| Compound | Space group | Method | Remark | Result |
|---|---|---|---|---|
| monoclinic InGeBi | Cm | SevenNet-0 (machine-learned potential) | doubtful: it relaxed to a cell whose proportions differ from the given one's by over 8% | conventional cell volume (Z = 2) 164.0 Å³ |
| ordered In0.1Ga0.1Al0.8As0.8Sb0.2 | Pm, No. 6 | MACE-MPA-0+D3(BJ) (machine-learned potential) | - | conventional cell volume 486.5 Å³; number of atoms in the cell 20; volume per atom 24.32 Å³ |
| NbV2MoTe8 | Pmm2 | r2SCAN+rVV10 | - | unit cell volume (12 atoms) 314.6 Å³ |
| monoclinic Ba$_{5}$SrIr$_{4}$O$_{18}$ | C2 | r2SCAN meta-GGA | - | unit cell volume 803.0 Å³; number of atoms in the cell 56 |
| NaPb2MoF8 | P2/m | r2SCAN+U | - | unit cell volume (Z = 1) 188.6 Å³ |
| NaB3O5 | P21/c | HSE06+D3 | - | conventional cell volume (Z = 12) 1177 Å³ |
| inverse Heusler Mn2NiGa | F-43m | PET-OMat-S (machine-learned potential) | - | unit cell volume (Z = 4) 195.2 Å³ |
| rhombohedral Cd$_{3}$Zn$_{2}$Se$_{2}$Te$_{3}$ | R3m | Stillinger-Weber (force field) | - | unit cell volume (hexagonal axes) 875.3 Å³; number of formula units Z 3 |
| tetragonal Tm$_{3}$Mn$_{3}$B | I4$_{1}$/amd | DFT (PBE) | - | cell volume (56 atoms) 1080 Å³ |
| SrBeSi | P63/mmc | r2SCAN meta-GGA | - | volume of the unit cell (6 atoms) 129.8 Å³; volume per atom 21.63 Å³ |
| trigonal Ta$_{2}$MoO$_{6}$ | P-31m | r2SCAN meta-GGA | - | unit cell volume (9 atoms) 105.9 Å³ |
| D019 Sc$_{3}$In | - | r2SCAN meta-GGA | - | cell volume V 185.1 Å³; number of formula units Z 2; volume per atom 23.14 Å³ |
| rhombohedral CdZn$_{6}$Se$_{3}$Te$_{4}$ | R3m | DFT (PBEsol) | - | cell volume V (hexagonal axes, 42 atoms) 1106 Å³ |
| tetragonal CuHg$_{2}$AlSe$_{4}$ | I-4 | r2SCAN+rVV10 | - | conventional cell volume 397.4 Å³; number of atoms in the cell 16 |
| NbRuAs | F-43m | optB88-vdW | - | volume of the unit cell (Z = 4) 215.1 Å³; volume per atom 17.92 Å³ |
| monoclinic InAlGaP$_{3}$ | Cm | GFN1-xTB (tight binding) | - | volume of the unit cell 569.5 Å³; number of atoms in the cell 24 |
| demicheleite-(I) (BiSI) | - | PET-MAD-S 1.6+D3(BJ) (machine-learned potential) | - | conventional cell volume (12 atoms) 371.8 Å³ |
| trigonal CsTh$_{2}$As$_{3}$ | P-3m1 | rev-vdW-DF2 | - | conventional cell volume (6 atoms) 194.7 Å³ |
| tetragonal Sr$_{2}$CrTaO$_{6}$ | I4/m | PET-OMat-S (machine-learned potential) | not the ground state | cell volume V (Z = 2) 253.9 Å³; volume per atom 12.69 Å³ |
| trigonal ZrHfS$_{2}$Se$_{2}$ | P-3m1 | PBE+D3(BJ) | - | cell volume V (6 atoms) 137.5 Å³; volume per atom 22.92 Å³ |
| orthorhombic MnFePdNi$_{5}$ | Amm2 | r2SCAN meta-GGA | - | cell volume V 186.6 Å³; number of atoms in the cell 16 |
| CsKBe2O3 | C2/m | r2SCAN+rVV10 | - | volume of the conventional unit cell 457.8 Å³; number of formula units Z 4 |
| trigonal CdGa$_{2}$GeO$_{6}$ | P-3m1 | SevenNet-l3i5+D3(BJ) (machine-learned potential) | - | cell volume (Z = 1) 120.4 Å³ |
| tetragonal Ti$_{2}$RhSi$_{2}$ | P4/mbm | r2SCAN meta-GGA | - | cell volume V (Z = 2) 145.2 Å³ |
| hexagonal HfPd$_{2}$Al | P6$_{3}$/mmc | LAK | - | unit cell volume 139.5 Å³; number of formula units Z 2; volume per atom 17.43 Å³ |
| cubic Cu | Fm-3m | EAM (force field) | - | cell volume 47.24 Å³; number of atoms in the cell 4; volume per atom 11.81 Å³ |
| orthorhombic TaMoCoPt | Pmmm | HSE06 hybrid DFT | - | volume of the conventional unit cell 57.47 Å³; number of atoms in the cell 4; volume per atom 14.37 Å³ |
| orthorhombic IrPdSi$_{2}$ | Pmc2$_{1}$ | MACE-MPA-0 (machine-learned potential) | - | unit cell volume 117.6 Å³; number of formula units Z 2 |
| CBr2OS | P21/c | SevenNet-l3i5+D3(BJ) (machine-learned potential) | doubtful: it relaxed to a cell whose proportions differ from the given one's by over 8% | conventional cell volume (20 atoms) 508.8 Å³ |
| orthorhombic Ba$_{3}$GeO | Imma | WC | - | unit cell volume 598.4 Å³; number of atoms in the cell 20; volume per atom 29.92 Å³ |
| trigonal Au$_{2}$AgIn | P3m1 | PET-OMAD-S (machine-learned potential) | - | volume of the conventional unit cell (Z = 1) 72.71 Å³ |
| monoclinic Sc$_{4}$NbC$_{4}$ | C2/m | r2SCAN meta-GGA | - | unit-cell volume (36 atoms) 495.4 Å³; volume per atom 13.76 Å³ |